Computed values

formula & space group & method & result \\
\hline
InGeTe & R-3m & r2SCAN+rVV10 & unit cell volume (hexagonal axes, 18 atoms) 559.8 Å³ \\
U2C3N & C2/m & r²SCAN & unit cell volume (Z = 4) 310.8 Å³; volume per atom 12.95 Å³ \\
ScSbTe & P4/nmm & DFT-LDA & unit cell volume 144.1 Å³; number of formula units Z 2 \\
Rh4NiSi2 & R-3m & MACE-MPA-0 (machine-learned potential) & unit cell volume (hexagonal axes, 21 atoms) 284.2 Å³; volume per atom 13.53 Å³ \\
Nd2Se2S & Pnma & r2SCAN+rVV10 & unit cell volume (Z = 4) 510.0 Å³ \\
Ti2TaCN2 & Imm2 & GGA-PBEsol & unit cell volume 119.0 Å³; number of atoms in the cell 12 \\
Tl3SbO3 & P63mc & r2SCAN+rVV10 & unit cell volume 293.2 Å³; number of formula units Z 2 \\
AlIn2As3 & P6322 & AM05 & unit cell volume 261.7 Å³; number of formula units Z 2 \\
RaIrB & Cmce & r²SCAN & unit cell volume (24 atoms) 546.2 Å³; volume per atom 22.76 Å³ \\
ordered Ba0.5Sr0.5Au2 & C2/m & PET-OMat-S (machine-learned potential) & unit cell volume (12 atoms) 335.6 Å³ \\
ScIn3Se6 & R3 & GGA-PBEsol & unit cell volume (hexagonal axes) 750.3 Å³; number of atoms in the cell 30 \\
Ca3Zn4Sb4 & Immm & PET-OMAD-S (machine-learned potential) & unit cell volume 522.4 Å³; number of formula units Z 2 \\
GeSe & P63/mmc & GGA-PBEsol & unit cell volume (4 atoms) 86.79 Å³ \\
Rb2SbF5 & Cmcm & r²SCAN & unit cell volume (Z = 4) 596.5 Å³; volume per atom 18.64 Å³ \\
cubic double perovskite Sr2MgWO6 & - & r2SCAN+rVV10 & unit cell volume (40 atoms) 490.4 Å³; volume per atom 12.26 Å³ \\
Hf5Si4 & P41212 & r²SCAN & unit cell volume (Z = 4) 635.8 Å³; volume per atom 17.66 Å³ \\